Computed values

Task: estimate the r2SCAN meta-GGA result for YAgSi2 in Cmcm.
Answer: shear modulus G 54.5 GPa, Young's modulus of elasticity 139 GPa, Poisson ratio (ν) 0.27, calculated density 5.62 g/cc, incompressibility K 99.8 GPa and A$_{U}$ 0.15